First-principles data

Zr-Pd-In compound Zr5PdIn4 [P4/mmm] by r2SCAN → number of electrons in occupied 4d states per Zr atom 3.1, occupied Zr 4d band centre relative to E_F -1.64 eV, number of electrons in occupied 4d states per Pd atom 9.2, occupied Pd 4d band centre relative to E_F -3.57 eV, number of electrons in occupied 5s states per In atom 1.1, occupied In 5s band centre relative to E_F -6.13 eV
iron orthotantalate (FeTaO4) [Pmc2_1] by r2SCAN, by a search for non-collinear orders → net magnetic moment (non-collinear calculation) 0.00 μB per formula unit
CdGa4SSb4 [R3m], electrons as charge carriers by HSE06 with spin–orbit coupling → absolute Seebeck coefficient S(T = 600 K) at doping level N = 1e+18 cm⁻³ -276 μV/K, absolute Seebeck coefficient S(T = 600 K) at doping level N = 1e+19 cm⁻³ -128 μV/K, absolute Seebeck coefficient S(T = 600 K) at doping level N = 1e+20 cm⁻³ -99 μV/K
AgRuTeO6 [P-31c], at 300 K by r2SCAN → a-axis lattice thermal conductivity of a single 100 nm grain 5.9 W/(m K), b-axis lattice thermal conductivity of a single 100 nm grain 5.9 W/(m K), κ_L ∥ c (within one 100 nm grain) 1.4 W/(m K)
C12H21ClO3Sn2 [P-1] by r2SCAN+rVV10 → energy above the convex hull 150 meV per atom, cohesive energy per atom 4.36 eV/atom, volumetric mass density 2.05 g/cm^3, formation energy E_f calculated with spin–orbit coupling (SOC) -0.295 eV/atom
RbYCuSe3 [P21/m] by HSE06 → computed band gap E_g 0.00 eV
FKO10Si4Sr2 [P2_1/c] by an estimate of Ce³⁺'s light (r2SCAN+U ΔSCF and a learned potential's force constants, scaled to measurement) → est. Ce(III) 5d-to-4f transition energy in emission 3.62 eV
Co-Pd-Cu compound CoPd3Cu2 [P4/mmm] by r2SCAN → cohesive energy per atom 4.19 eV/atom, volumetric mass density 10.54 g/cm^3
Ni-Rh-Pt-Zn compound NiRhPtZn [I-4m2] by r2SCAN → intensity reflection coefficient at 450 nm 58 %, intensity reflection coefficient at 550 nm 66 %, intensity reflection coefficient at 633 nm 64 %, intensity reflection coefficient at 650 nm 64 %
AgMn2GaTe4 (silver manganese gallium telluride) [C2] by r2SCAN+rVV10 → shear elastic modulus 14 GPa, elastic modulus 34 GPa
Sr5Sn2As6 [Pbam] by r2SCAN+rVV10 → bulk-to-shear modulus ratio 1.69, longitudinal sound velocity 4.02 km/s, transverse elastic wave velocity v_t 2.31 km/s, average sound velocity 2.57 km/s, θ_Debye 249 K, minimum phonon thermal conductivity 0.51 W/(m K)
Zr2CoNiSb2 [P-4m2] by PBEsol+DMFT → computed band gap E_g 0.00 eV
ZrTe [P-6m2] by r2SCAN → wavenumber of the lowest-lying optical phonon at the Brillouin zone centre (negative if imaginary) 197.6 cm^-1
ordered Ge0.375Si0.625 [R3m], -0.8% uniaxial strain along [0001] by Tersoff (force field) → wavenumber of the lowest-lying optical phonon at the Brillouin zone centre (negative if imaginary) 78.03 cm^-1
Nb3Co3C [Fd-3m] by r2SCAN → μ_0M 0.56 T, spin polarization P at the Fermi energy -5 %
HLuO [R-3m] by HSE06 → computed minimum vertical band gap 4.968 eV